Simulation summary

r²SCAN0 predicts that CdMg2O3 [#164] has a net moment per formula unit of 0.00 μB.

r²SCAN predicts that GaGe2MnZn [#67] has a net moment per formula unit of 0.00 μB.

r²SCANh gives O35STa12Y4 [#1] a net moment per formula unit of 0.00 μB.

r²SCAN gives Sc3Ag2Zn2 [I4mm] a net moment per formula unit of 0.00 μB.

r²SCAN+U predicts that CrF4Zn [#65] (remark: the magnetic order is undecided) has a net moment per formula unit of 4.00 μB.

r²SCAN+U predicts that FeO6Pb2V [#99] has a net moment per formula unit of 0.00 μB.

r²SCAN gives Fe2LaO7Sr2 [#67] a net moment per formula unit of 0.00 μB.

r²SCAN+rVV10 gives Co3MnSc2 [#194] a net moment per formula unit of 6.35 μB.

r²SCAN gives V2Ru3 [I4/mmm] a net moment per formula unit of 0.00 μB.

r²SCAN gives Al2Co3Sr [#191] (remark: another spin order may be lower) a net moment per formula unit of 3.48 μB.

HSE06 predicts that beta-tin(II) sulfide has a net moment per formula unit of 0.00 μB.

r²SCAN+U gives Ag3Cr2F12 [#147] a net moment per formula unit of 9.00 μB.

r²SCAN predicts that Ag4Se5Te [#1] has a net moment per formula unit of 0.00 μB.

GGA-PBE gives CoSc3 [#63] a net moment per formula unit of 0.00 μB.

r²SCAN predicts that HfO4Pb [#29] has a net moment per formula unit of 0.00 μB.

r²SCAN predicts that AlGe2IrNi [#99] (remark: the magnetic order is undecided) has a net moment per formula unit of 0.00 μB.

r²SCAN predicts that CoRh2Sn [#139] has a net moment per formula unit of 2.8 μB.

r²SCAN gives KYGeS4 [P21] a net moment per formula unit of 0.00 μB.

r²SCAN predicts that C2N2Ti3V [#139] has a net moment per formula unit of 0.00 μB.

r²SCANh predicts that MgMnFeH6 [F-43m] has a net moment per formula unit of 0.00 μB.

r²SCAN gives ErGa3Mg [#63] (remark: 4f moments left out) a net moment per formula unit of 0.00 μB.

r²SCAN+rVV10 gives MnFeCo3Ni3 [P4mm] (remark: another spin order may be lower) a net moment per formula unit of 13.85 μB.

r²SCAN predicts that O6PbZr2 [#61] has a net moment per formula unit of 0.00 μB.

r²SCAN gives Al2MgO6Si [#14] a net moment per formula unit of 0.00 μB.

r²SCAN gives AsGeNi [#31] a net moment per formula unit of 0.00 μB.

r²SCAN gives Pt5Ra [#191] a net moment per formula unit of 0.00 μB.

GGA-PBE gives EuO6Ta2 [#12] a net moment per formula unit of 7.00 μB.

r²SCAN+rVV10 predicts that Al3NO3 [#221] has a net moment per formula unit of 0.00 μB.

r²SCAN gives BiCu6O8 [#148] a net moment per formula unit of 0.00 μB.

r²SCAN gives Ge2K2O3 [#199] a net moment per formula unit of 0.00 μB.

r²SCAN gives Cr5N6 [#193] a net moment per formula unit of 0.00 μB.

r²SCAN+U+rVV10 predicts that lithium arsenide (Li3As) [#194] has a net moment per formula unit of 0.00 μB.